HSE06 gives cubic lithium beryllium antimonide LiBeSb [F-43m, cubic] a density-of-states mass of the electrons in HSE06 of 1.75 mₑ, a complexity factor of the electrons in HSE06 of 8.1, an electron mass in HSE06, in the lightest direction of 0.43 mₑ, an electron mass in HSE06, in the heaviest direction of 0.43 mₑ, a least vertical distance from the electrons' band to the next, near its edge, in HSE06 of 0.23 eV and an assured complexity factor of the electrons in HSE06 of 8.1.